Computed values

Formula & Symmetry & System & Method & Result \\
\hline
β-Si3N4 & P63/m & Si on N's site next to a vacancy of N & HSE06 hybrid DFT & (+3/+2) charge transition level above the VBM 0.10 eV; (+3/+2) charge transition level below the CBM 5.68 eV; (+2/+1) charge transition level above the VBM 1.73 eV; (+2/+1) charge transition level below the CBM 4.05 eV; (+1/0) charge transition level above the VBM 1.84 eV; (+1/0) charge transition level below the CBM 3.93 eV \\
Ag2 Au1 In2 Pd2 & C2/m, No. 12 & - & r2SCAN meta-GGA & color coordinate L* 82; CIELAB a* 5; color parameter b* 6; C*_ab 8 \\